Computed values

Within DFT (PBEsol), a neutral vacant nitrogen site (site 4 of 7) in InGa₃Al₃N₇ in R3m (relative to the pure elements, supercell of 42 atoms) is found to have a formation energy of 4.8 eV.